- tetragonal Sr$_2$Rh$_3$PtSb$_4$ (P$\bar{4}$m2): r²SCAN volume-normalized absorption cross section of a small nanosphere in water (400–700 nm) 29 μm²/μm³, volume-normalized absorption cross section of a small nanosphere in water (700–1350 nm) 7.3 μm²/μm³
- 4H-silicon carbide, sulfur-for-carbon substitution complexed with a sulfur-for-carbon substitution (SC–SC): r²SCAN (remark: S_C–S_C(+4) may not be converged) minimum computed energy of the pair at 4.35 Å relative to the pair at its shortest separation (total charge +4) -0.56 eV, minimum computed energy of the pair at 4.36 Å relative to the pair at its shortest separation (total charge +4) -0.60 eV
- Nb2SnC (Cmcm): HSE DOS near E$_F$ (about ±0.4 eV) 0.362 states/eV per atom
- hexagonal Mg$_3$Ru$_2$Ga$_3$ (P$\bar{6}$2m): r²SCAN average Bader charge of Mg 1.40 e, average Bader charge of Ru -1.20 e, average Bader charge of Ga -0.48 e
- orthorhombic Li$_6$AuCd$_5$ (Immm): r²SCAN interband contribution to ε$_2$ at 0.5 eV 54, interband contribution to ε$_2$ at 0.75 eV 29, interband contribution to ε$_2$ at 1 eV 25, interband contribution to ε$_2$ at 1.25 eV 24, interband contribution to ε$_2$ at 1.5 eV 20, interband contribution to ε$_2$ at 2 eV 12
- junction between AlGaAs (Al fraction 0.3125) and GaAsSb (Sb fraction 0.0625) on a (001) GaAs substrate: HSE06 with spin–orbit coupling conduction band offset E$_c$(GaAs$_{0.9375}$Sb$_{0.0625}$) − E$_c$(Al$_{0.3125}$Ga$_{0.6875}$As) -0.293 eV, valence band offset E$_v$(Al$_{0.3125}$Ga$_{0.6875}$As) − E$_v$(GaAs$_{0.9375}$Sb$_{0.0625}$) -0.292 eV, calculated E$_g$(Al$_{0.3125}$Ga$_{0.6875}$As) 1.718 eV, calculated E$_g$(GaAs$_{0.9375}$Sb$_{0.0625}$) 1.133 eV
- monoclinic Cs$_2$AmO$_2$F$_4$ (C2/m): r²SCAN cesium 5p occupation number per atom 5.9, barycentre of the filled part of the Cs 5p band referenced to the valence band edge E$_v$ -5.62 eV, americium 6d occupation number per atom 1.4, barycentre of the filled part of the Am 6d band referenced to the valence band edge E$_v$ -3.44 eV, americium 5f occupation number per atom 5.8, barycentre of the filled part of the Am 5f band referenced to the valence band edge E$_v$ -1.53 eV
- monoclinic Ti$_4$Mo$_2$C$_3$S$_3$ (C2/c): r²SCAN density of states at the Fermi level 0.32 per eV per atom
- orthorhombic Ca$_2$TiO$_4$ (Pnma), at T = 600 K: r²SCAN phonon frequency at which cumulative κ$_{lat}$ reaches 50% of the total 73 1/cm, phonon frequency at which cumulative κ$_{lat}$ reaches 90% of the total 184 1/cm
- tetragonal Ta$_3$Fe$_2$ (I4/mmm): DFT-LDA (remark: doubtful: it includes the strain energy of another functional's geometry) enthalpy of formation -0.04 eV/atom
- orthorhombic lithium tantalate (Pnma), (001) surface, top layer O (out of 3 O), then half a layer of Li, Ta, 3 O, 2 O (out of 3 O) and Ta, from the bulk band edges: HSE surface EA 5.41 eV
- cubic NiRhCuIn (F$\bar{4}$3m): r²SCAN plasma frequency 4.90 eV, root-mean-square Fermi velocity 7.54 ×10⁵ m/s, ρ$_{0λ}$ product 15.6 ×10⁻¹⁶ Ω m²
- monoclinic Mg$_3$TeSe$_2$ (Cc), aluminum-for-magnesium substitution (AlMg), 4a site, fractional coordinates 0.03, 0.41, 0.02, growth limit where the defect forms most readily: r2SCAN+rVV10 with HSE06 band edges (remark: further charges may be stable) ΔH$_f$ (E$_F$ = E$_{VBM}$ + E$_g$/2) -0.12 eV
- ScInSe3 (Cmc21): HSE calculated band gap 1.39 eV
- cubic Sc$_6$Sn$_2$O (Fm$\bar{3}$m): r²SCAN oxygen 2p occupation number per atom 5.0, centroid of the occupied O 2p PDOS (E$_F$ = 0) -6.82 eV
- hexagonal Y$_2$Co$_{12}$B$_7$ (P$\bar{6}$): r²SCAN enthalpy of formation -0.20 eV/atom
- monoclinic VNb$_2$N$_3$ (Cm), fixed TaNb$_2$N$_3$ cell: HISS DOS near E$_F$ (about ±0.2 eV) 0.036 states/eV per atom
- monoclinic barium lanthanum indate (P2$_1$/c): r²SCAN distance to the convex hull 0.0 meV per atom, cohesive energy of the solid 5.64 eV/atom, theoretical density 6.62 g/cc
- triclinic C$_{14}$H$_{12}$CoN$_2$O$_{10}$ (P$\bar{1}$): r2SCAN+rVV10 d$_{NN}$(H–O) 0.98 Å, d$_{NN}$(H–C) 1.08 Å, d$_{NN}$(C–O) 1.24 Å, d$_{NN}$(N–C) 1.33 Å, C–C nearest-neighbor distance 1.38 Å, d$_{NN}$(Co–O) 2.07 Å
- monoclinic Zn$_2$SnSeS$_3$ (Cm): r2SCAN+SOC calculated band gap 1.92 eV
- cubic NbMnRuAl (F$\bar{4}$3m): r²SCAN R(450 nm) 46 %, R(550 nm) 53 %, R(633 nm) 51 %, R(650 nm) 51 %
- tetragonal Eu$_4$AsSe$_3$ (I4/mmm): r2SCAN+rVV10 avg. Bader vol. (Eu) 20.1 Å3, avg. Bader vol. (As) 37.4 Å3, avg. Bader vol. (Se) 35.0 Å3
- Sb2OSeS (C2/m), p-type carriers: HSE06 with spin–orbit coupling Seebeck coefficient at 300 K and a carrier concentration of 1e+18 cm⁻³ 619 μV/K, Seebeck coefficient at 300 K and a carrier concentration of 1e+19 cm⁻³ 421 μV/K, Seebeck coefficient at 300 K and a carrier concentration of 1e+20 cm⁻³ 226 μV/K, Seebeck coefficient at 300 K and a carrier concentration of 1e+21 cm⁻³ 59 μV/K
- trigonal IrCoPbO$_6$ (P$\bar{3}$1m): HSE max. atomic spin moment m$_s$ 0.930 Bohr magnetons